{"compound": "ordered MgSe0.2S0.8", "space_group": "#139", "system": "substitutional Cl on the S site, site 4e at 0 0 0.1", "method": "HSE", "(+1/0) defect level above the top of the valence band [eV]": 3.49, "(+1/0) defect level below the bottom of the conduction band [eV]": 0.02}